Simulation summary

DFT (PBE) predicts that CsCl-type BeNi has a volume of the conventional unit cell (2 atoms) of 17.90 Å³.
DFT (r2SCAN) predicts that LiB₆ (Pm3̄m) has a unit-cell volume of 70.42 Å³ and a number of formula units Z of 1.
DFT (r2SCAN) predicts that Sr3WP4 (P21/c) has a cell volume (32 atoms) of 882.9 Å³.
DFT (r2SCAN) gives RuYF₆ (R3̄m) a cell volume V (hexagonal axes) of 279.4 Å³ and a number of formula units Z of 3.
DFT (r2SCAN) predicts that Sc₃Ir₂ (R3̄) has a unit cell volume (hexagonal axes) of 873.0 Å³ and a number of atoms in the cell of 45.
GFN1-xTB (tight binding) gives ReMo3Se8 (Imm2) (remark: doubtful: it relaxed to a cell whose proportions differ from the given one's by over 8%) a unit cell volume of 475.0 Å³ and a number of formula units Z of 2.
DFT (r2SCAN) predicts that CdHg₂Zn₂S₅ (R3m) has a unit-cell volume (hexagonal axes, 30 atoms) of 695.7 Å³.
hybrid DFT (HSE06) gives rutile GeO₂ (P4₂/mnm) a unit cell volume (Z = 2) of 55.62 Å³.
PET-OMat-S (machine-learned potential) gives Ni₂PtPd₃Si₃ (Amm2) a unit cell volume (18 atoms) of 245.4 Å³.
DFT (LDA) gives Ba2PCl (R-3m) a volume of the conventional unit cell (hexagonal axes, Z = 3) of 392.4 Å³.
DFT (r2SCAN) predicts that Pd₈Pb₃Si (P6̄m2) has a volume of the conventional unit cell of 208.0 Å³ and a number of formula units Z of 1.
PET-OMat-S (machine-learned potential) predicts that Sc₂Ru₄BCSi₂ (Amm2) has a unit cell volume of 270.5 Å³, a number of atoms in the cell of 20 and a volume per atom of 13.53 Å³.
DFT (r2SCAN) gives SnGeO₄ (Pnc2) a unit-cell volume of 126.5 Å³, a number of formula units Z of 2 and a volume per atom of 10.54 Å³.
DFT (PBEsol) predicts that Al₆NP₂As₃ (P3m1) has a unit cell volume (Z = 1) of 238.1 Å³.
DFT (r2SCAN) predicts that Sr₂Ca₂Ni₃C₅ (C2/m) has a volume of the conventional unit cell of 395.8 Å³, a number of atoms in the cell of 24 and a volume per atom of 16.49 Å³.
DFT (r2SCAN) predicts that LiCrGeO₄ (Imma) has a cell volume V (28 atoms) of 265.7 Å³.